First-principles data

| formula | symmetry | case | method | remark | result |
|---|---|---|---|---|---|
| AuS2Cl | C2221 | - | DD-r2SCANH | - | calculated band gap 1.89 eV |
| ZrPtGe(100) on NaCl(100) | - | - | r2SCAN+rVV10 with HSE06 band edges | this method failed a lab check: a barrier's change between two metals on one substrate | electron barrier 0.768 eV; hole barrier 5.92 eV |
| RbO6 | C2/c | - | r2SCAN | - | electrons per atom (filled shells, Rb 4p) 6.0; band centre from the valence band top (filled shells, Rb 4p) -11.06 eV; electrons per atom (filled shells, O 2p) 3.9; band centre from the valence band top (filled shells, O 2p) -6.00 eV |
| Ac3P2S (010) surface | Immm | - | PBEsol | - | surface energy 0.66 J/m² |
| MnNa5O4 | Pmn21 | at 300 K | r2SCAN+U | - | lattice thermal conductivity within one 100 nm grain (a) 2.0 W/(m K); lattice thermal conductivity within one 100 nm grain (b) 1.6 W/(m K); lattice thermal conductivity within one 100 nm grain (c) 1.6 W/(m K) |
| InZrFe2 | Pmma | - | r2SCAN | - | largest spin moment within a sphere 2.55 μB; best other order less best altermagnet -283 meV per magnetic atom |
| HfRhPdZn | I-4m2 | - | mBEEF | - | calculated band gap 0.00 eV |
| Au5RhMg2 | Pbam | - | r2SCAN | - | mean Bader basin volume (Mg) 5.4 Å³; mean Bader basin volume (Rh) 18.5 Å³; mean Bader basin volume (Au) 20.6 Å³ |
| Sn2AlAg3Sr6 | C2 | - | PBEsol | - | density of states within about 0.4 eV of the Fermi level 0.703 states/eV per atom; highest zone-centre vibration of the computed cell 221.8 cm⁻¹; energy of mixing from Sr2AgAl and Sr2AgSn in the Amm2 structure -3.856 meV/atom |
| PbGa2O5 | C2/c | wavelength: 355, thickness: 2000, diameter: 80, bias: 5, gap: HSE06, bands: semilocal | AMSET (on r2SCAN's bands) | - | mobility of electrons in the photodiode 292.4 cm²/(V s); mobility of holes in the photodiode 2.9 cm²/(V s) |
| TiZr2Ca3N6 | C2/m | - | AM05 | doubtful: the gap is so narrow that the bands may be inverted | hole mass (harmonic mean over directions) 0.373 m_e |
| Zn3Pd2Sr3 | Cmcm | - | r2SCAN | - | resistivity times mean free path along worst axis 34.8 ×10⁻¹⁶ Ω m² |